Computed values

DFT (LDA) run on tetragonal AlPt8 (I4/mmm) finished: volume = 14.6 Å³/atom
hybrid DFT (HSE06) run on tetragonal Ca2GaIrN (P4/mmm) finished: bulk modulus = 86 GPa
r2SCAN+rVV10 run on monoclinic FO2RbSe (P2_1/m) finished: formation energy = -1.69 eV/atom
DFT (r2SCAN) run on hexagonal C2Hf4PSn (P-6m2) finished: states at the Fermi level = 0.22 per eV per atom
r2SCAN with HSE06 band edges run on monoclinic Ca2O8Ti3 (C2/m), Cl_O center, Wyckoff 4i, x = 0.4, y = 0, z = 0.55, growth conditions giving the defect its lowest formation energy (remark: further charges may be stable) finished: formation energy with Fermi level at valence band top (charge +1) = -2.68 eV
DFT (r2SCAN) run on tetragonal Hg2STe (P-4m2) (remark: without LO-TO splitting) finished: highest zone-center phonon frequency = 207 cm-1
DFT (r2SCAN) run on rhombohedral CrRbS2 (R-3m) finished: effective density of valence states at 300 K = 2.6e+20 per cm³, distance to the next valence band of its spin = 0.01 eV, distance to the valence top of the other spin = 0.21 eV
r2SCAN+rVV10 run on W2B(101) [I4/mcm] grown on Cu2HgSiTe4(110) [I-42m] (remark: this method failed a lab check: work of separation) finished: work of separation = 2.65 J/m²
DFT (r2SCAN) run on monoclinic Ga3N4Sc (Cm) finished: largest shear thickness coupling k2 = 5.2 %, largest clamped film e31f = 0.92 C/m², largest harvesting figure = 7.8 GPa
DFT (r2SCAN) run on tetragonal Ac5Si3 (I4/mcm) finished: density = 7.82 g/cm³, cohesive energy = 4.46 eV/atom, states at Fermi level = 0.993 per eV per atom
r2SCAN+rVV10 run on orthorhombic Cs3I5Zn (Pnma) finished: mean Bader basin volume (Cs) = 40.4 Å³, mean Bader basin volume (Zn) = 14.9 Å³, mean Bader basin volume (I) = 54.8 Å³
hybrid DFT (HSE06) run on monoclinic Li3SSe3Ta (Cm) finished: density = 4.018 g/cm³, mean distance to the nearest neighbour = 2.394 Å, lattice constant a = 8.258 Å, lattice constant b = 8.302 Å, lattice constant c = 6.989 Å, β of the conventional cell = 125.7 °
r2SCAN+rVV10 run on Tc(10-10) [P6_3/mmc] grown on Ag2BaS2(10-11) [P-3m1] (remark: this method failed a lab check: work of separation) finished: work of separation = 1.79 J/m²
DFT (r2SCAN) run on Y2NiRh2 (Immm) finished: states at the Fermi level = 0.47 per eV per atom
r2SCAN with HSE06 band edges run on LaPdSbO6 (P312), Zr on La's site (remark: further charges may be stable) finished: zero phonon line (hole capture at charge 0) = 2.46 eV, relaxation energy (hole capture at charge 0) = 1.03 eV, mean phonon energy (hole capture at charge 0) = 46 meV, lower bound on the Huang Rhys factor (hole capture at charge 0) = 22.1, classical barrier to nonradiative capture (hole capture at charge 0) = 0.50 eV, emission peak if radiative (hole capture at charge 0) = 1.43 eV
DFT (r2SCAN) run on tetragonal B4Ir4Sm (P4_2/n) finished: plasma frequency = 2.46 eV, rms Fermi velocity = 3.44 ×10⁵ m/s, resistivity times mean free path = 29.9 ×10⁻¹⁶ Ω m², lowest plasma frequency = 1.69 eV, highest plasma frequency = 3.54 eV, resistivity times mean free path along best axis = 16.1 ×10⁻¹⁶ Ω m²
r2SCAN+rVV10 run on monoclinic AgSe3SrY (P2_1/m), evaluated at temperature T = 300 K finished: lattice thermal conductivity (a) = 1.3 W/(m K), lattice thermal conductivity (b) = 1.9 W/(m K), lattice thermal conductivity (c) = 1.1 W/(m K)
DFT (r2SCAN) run on orthorhombic Al2B2N5Sc (Imm2) finished: mean electron effective mass = 0.46 m_e
DFT (r2SCAN) run on cubic BaMg3Rh (Pm-3m) finished: states at the Fermi level per eV per atom of its element (Ba 5d) = 1.27, states at the Fermi level per eV per atom of its element (Rh 4d) = 0.17
the study of a defect in HSE06 (with r2SCAN's lattice and size correction) run on lime (CaO), In_Ca center finished: defect's donor level by HSE06, below the conduction-band bottom = 1.13 eV, defect's acceptor level by HSE06, above the valence-band top = 4.18 eV, defect's deepest level by HSE06, from the nearer band edge = 1.13 eV
DFT (r2SCAN) run on tetragonal Ga2MgN4Si (I-42m) finished: electronic permittivity = 4.78, ionic permittivity = 4.24, refractive index = 2.19, birefringence = 0.016, reflectance below the gap = 0.139, electronic polarisability = 11.7 Å³ per formula unit
rev-vdW-DF2 run on Tl3CuNb2Se12 (P21/c) finished: calculated least direct gap = 0.93 eV
HSE06 with spin–orbit coupling run on ZnSeTe (31.25% Te)/Cd0.6875Mg0.3125S0.9375Se0.0625 heterostructure on ZnSe(001) finished: electron barrier from the first layer into the second = -0.547 eV, hole barrier from the first layer into the second = 1.29 eV, calculated first layer's gap = 1.83 eV, calculated second layer's gap = 2.58 eV
optB88-vdW run on triclinic Ag2AsLiSe3Te (P1) (remark: doubtful: it includes the strain energy of another functional's geometry) finished: formation energy = -0.23 eV/atom
r2SCAN+U+rVV10 run on CoAu2F8 (C2/m) finished: layer thickness between outermost nuclei = 2.87 Å, layer spacing in the crystal = 4.95 Å, shortest contact between layers = 2.61 Å
DFT (r2SCAN) run on monoclinic Ca2O7Te2 (Cm) finished: formation energy = -1.98 eV/atom
r2SCAN+rVV10 run on monoclinic As2BCs3 (C2/c), evaluated at temperature T = 300 K finished: lattice thermal conductivity = 0.41 W/(m K), isotopically pure lattice thermal conductivity = 0.41 W/(m K), lattice thermal conductivity in 100 nm grains = 0.35 W/(m K), lattice thermal diffusivity = 0.42 mm²/s, isochoric heat capacity = 0.99 MJ/(m³ K), heat capacity weighted anharmonic linewidth percent of frequency = 5.5
DFT (r2SCAN) run on Heusler AlCo2Ta, -2.25% isotropic strain within the (001) plane finished: volume = 12.7 Å³/atom
DFT (r2SCAN) run on hexagonal Al3NiSi2Y3 (P-62m) finished: mean energy of a set of vacancies = 1.54 eV
hybrid DFT (HSE06) run on monoclinic AsAuO4 (C2/c), N_O center, Wyckoff position 8f (0.02, 0.23, 0.07) finished: transition level above valence band (+1/0) = 0.77 eV, transition level below conduction band (+1/0) = 2.95 eV, transition level above valence band (0/-1) = 2.79 eV, transition level below conduction band (0/-1) = 0.92 eV
HSE06 with spin–orbit coupling run on delafossite CuO2Rh (R-3m), conduction electrons finished: Seebeck coefficient at 900 K (doping 1e+18 per cm³) = -732 μV/K, Seebeck coefficient at 900 K (doping 1e+19 per cm³) = -534 μV/K, Seebeck coefficient at 900 K (doping 1e+20 per cm³) = -337 μV/K, Seebeck coefficient at 900 K (doping 1e+21 per cm³) = -156 μV/K
DFT (r2SCAN) run on tetragonal MgPt4Si3Y2 (P-4m2) finished: shear modulus = 40.3 GPa, Young's modulus = 111 GPa, Poisson ratio = 0.37, density = 10 g/cm³, hydrostatic bulk modulus = 146 GPa, universal anisotropy index = 1.5